Calculated properties

HSE06 hybrid DFT run on Rb3AsTeSeS2 (space group P21/c) finished: magnetic moment = 0.00 μB/formula unit
r2SCAN meta-GGA run on KMnZnAs2 (space group I-4m2) finished: magnetic moment per formula unit = 4.0 μB
r2SCAN+rVV10 run on CoSiTe4 (space group Cmcm) (remark: the magnetic order is undecided) finished: net magnetic moment = 0.2 μB per formula unit
DFT (PBE) run on FeRu (space group Cmmm) (remark: another spin order may be lower) finished: total magnetic moment = 3.36 μB per formula unit
r2SCAN+rVV10 run on CsN3 (space group P4/mmm) finished: magnetic moment per formula unit = 0.00 μB
RPBE run on 1T-TiTe2 (space group P-3m1) (remark: it relaxed far from the starting structure) finished: total magnetic moment = 0.00 μB/formula unit
r2SCAN meta-GGA run on Tc3NaAs2 (space group C2/m) finished: magnetic moment = 0.00 μB per formula unit
r2SCAN meta-GGA run on InCoTiTa (space group P4mm) (remark: another spin order may be lower) finished: net magnetisation per formula unit = 1.08 Bohr magnetons
r2SCAN meta-GGA run on AlCa2Si2 (space group Cmcm) finished: total magnetic moment = 0.00 μB/formula unit
PBEsol+SOC run on V2MoZn (space group P4/nmm) (remark: another spin order may be lower) finished: magnetic moment per formula unit = 0.81 μB
r2SCAN meta-GGA run on FeK2RbO3 (space group C2/m) finished: total spin moment per formula unit = 0.00 μB
r2SCAN+rVV10 run on Ta2PdSe4S2 (space group C2/m) finished: net magnetic moment = 0.00 μB/formula unit
r2SCAN meta-GGA run on Al4Co4Ni4Cu3Ag (space group Immm) (remark: another spin order may be lower) finished: total magnetization = 4.02 μB per formula unit
SCAN run on FeLaO3 (space group R-3c) (remark: other calculations of this phase find no net moment) finished: total magnetic moment = 4.17 μB/formula unit
DFT (PBE) run on LuPt3B (space group Pm-3m) finished: magnetic moment = 0.00 μB per formula unit
r2SCAN meta-GGA run on Suzuki-type CdNa6Cl8 finished: magnetic moment = 0.00 μB per formula unit
r2SCAN meta-GGA run on Rh2AlY2F15 (space group R-3c) finished: magnetic moment = 0.00 μB per formula unit
r2SCAN meta-GGA run on NaYMo2O8 (space group I-4) finished: magnetic moment = 0.00 μB/formula unit
r2SCAN meta-GGA run on Ga2BeSr2Si (space group P-6m2) finished: net magnetic moment = 0.00 μB/formula unit
r2SCAN meta-GGA run on ThGeN3 (space group P21/c) finished: net magnetic moment = 0.00 μB per formula unit
rev-vdW-DF2 run on perovskite MnNaF3 (remark: in its own antiferromagnetic order) finished: net magnetic moment = 0.00 μB/formula unit
r2SCAN+U run on V2LiO2F2 (space group I41md) finished: net moment = 0.00 μB/formula unit
DFT (PBEsol) run on Zn3CoN (space group P4/mmm) (remark: another spin order may be lower) finished: total spin moment = 0.57 μB per formula unit
HSE06 hybrid DFT run on SnZnCs2Te4 (space group I-42m) finished: total spin moment per formula unit = 0.00 μB